## delafossite copper(I) gallium oxide, point defect Si_Ga
HSE06 results
remark: further charges may be stable
transition level above valence band (+1/0): 2.38 eV
transition level below conduction band (+1/0): 0.07 eV

## Hg1 S1 Se4 Zn4 (I-4m2, No. 119)
PBEsol results
mean electron effective mass: 0.07 m_e

## Ba2 Ir1 Ni1 O6 (I4/mmm, No. 139)
r²SCAN+U results
remark: the crystal is unstable
energy to give off O2: 3.71 eV per molecule

## Rb2NbI5Br (I4mm)
r²SCAN+rVV10 shifted to the HSE06 gap results
refractive index at long wavelengths: 2.19
electronic permittivity: 4.81
refractive index at 589 nm: 2.60
birefringence at long wavelengths: 0.167
birefringence at 589 nm: 0.541
onset of direct absorption at 1 per μm: 1.99 eV

## N2 Nb1 Zr1 (P-6, No. 174)
r²SCAN results
resistivity from phonons at 300 K (in the basal plane): 113.3 μΩ cm
resistivity from phonons at 300 K (along c): 72.23 μΩ cm
electron-phonon coupling constant λ: 0.581
electrons' mean free path at 300 K: 2.883 nm

## stannite-type Cu2ZnGeTe4, (110)-oriented surface, Cu2Te2 termination above ZnGeTe2
r²SCAN+rVV10 results
work function: 5.3 eV

## As1 Nb1 Zr1 (I4/mmm, No. 139)
r²SCAN results
width of hyperbolic range: 0.00 eV
mean interband ε2 from 800 to 2500 nm: 34

## Cu3 Ga2 Pt4 (C2/m, No. 12)
r²SCAN results
states at Fermi level with spin-orbit coupling: 0.26 per eV per atom

## Au2 Ba1 Ge1 Se4 (I222, No. 23)
r²SCAN results
volume: 28 Å³/atom

## Bi1 O4 Pd2 (P-1, No. 2), point defect Sn_Bi, 1 in 4
v2-sregTM results
density of states within about 0.4 eV of the Fermi level: 0.211 states/eV per atom

## CdSe (R3m), -3% uniaxial strain along [1-100]
optB88-vdW results
calculated smallest direct gap: 0.410 eV
measured: unstrained CdSe (hexagonal, P63mc): band gap 1.74 eV

## TaNbCo2Al4 (P-4m2)
PBEsol results
bulk modulus: 136 GPa

## Ir1 O8 Ru3 (Immm, No. 71), point defect V_O[0], site 8n at 0.25 0.19 0, O-rich
r²SCAN results
unrelaxed formation energy: 4.13 eV
change of net moment: -0.2 μB

## rock salt ruthenium monohydride, point defect Ti_Ru, 1 in 16
PBEsol+DMFT results
largest lasting moment of a d shell in the paramagnet: 0.162 μB
largest instantaneous moment of a d shell: 1.578 μB

## F1 La4 N1 O8 Si2 (P21, No. 4), (10-1)-oriented surface
r²SCAN results
surface energy: 0.9 J/m2

## La1 Mg1 Sn1 (P63/mmc, No. 194)
r²SCAN results
states at Fermi level with spin-orbit coupling: 0.22 per eV per atom

## Ga2 P1 Sb1 (P-4m2, No. 115)
HSE06+SOC results
undoped carriers of each sign (600 K): 1e+16 per cm³
undoped carriers of each sign (900 K): 2.5e+17 per cm³

## Cu1 Pd4 (Fmmm, No. 69)
WC results
density of states within about 0.4 eV of the Fermi level: 1.456 states/eV per atom

## Ga2 O5 Pb1 (Cmcm, No. 63), (100)-oriented surface
r²SCAN results
surface energy: 0.9 J/m2

## C8H10Se4 (P21, No. 4)
MACE-MPA-0+D3(BJ) (machine-learned potential) results
volume: 13 Å³/atom

## Ag1 As1 Ca1 (Pnma, No. 62), at 300 K
r²SCAN results
cubic forces at classical thermal displacements percent of harmonic: 21
four phonon percent of heat carrying phonons scattering: 12
tunnelling percent of conductivity: 11

## Hg1 S1 Se2 Te3 Zn5 (Pm, No. 6)
PBEsol results
mean electron effective mass: 0.06 m_e

## C8H6O2 (P21/c, No. 14)
rVV10 results
remark: without LO-TO splitting
highest zone-center phonon frequency: 3202 cm-1

## Ba1 Br8 Cs6 (R-3, No. 148)
r²SCAN+rVV10 results
hole mass (in the ab plane): 7.9 m_e